{"formula": "CdAlBiTe", "sg": "R3m", "xc": "PET-OMAD-S (machine-learned potential)", "standard entropy at 298.15 K [J/(mol K)]": 172.16}
{"formula": "GaAlAsBi", "sg": "P3m1", "xc": "r2SCAN", "standard entropy at 298.15 K [J/(mol K)]": 142.56}